First-principles data

Within PBEsol, CrRhNi6 (Fmmm) is found to have a cell volume V (32 atoms) of 348.0 Å³.
Within r²SCAN, tetragonal LiMnO2 (I-42d) is found to have a cell volume V of 159.5 Å³ and a number of formula units Z of 4.
double perovskite La2ZnPtO6 was studied in r²SCAN, where its cell volume V equals 252.6 Å³ and its number of formula units Z equals 2.
Li2Cr3TiO8 (R-3m) was studied in r2SCAN+U, where its cell volume V (hexagonal axes) equals 422.9 Å³, its number of atoms in the cell equals 42 and its volume per atom equals 10.07 Å³.
Within PBEsol, rhombohedral Cu3VS3Te (R3m) is found to have a cell volume V (hexagonal axes) of 481.6 Å³ and a number of atoms in the cell of 24.
Within r²SCAN, Ca2OsBiO6 (R-3) is found to have a cell volume V (hexagonal axes) of 415.4 Å³ and a number of atoms in the cell of 30.
monoclinic Ra7O4I6 (C2/m) was studied in r2SCAN+rVV10, where its cell volume V (Z = 2) equals 1247 Å³ and its volume per atom equals 36.69 Å³.
Within PET-OMat-S+D3(BJ) (machine-learned potential), monoclinic InPS2Se2 (C2) is found to have a cell volume V of 304.8 Å³ and a number of atoms in the cell of 12.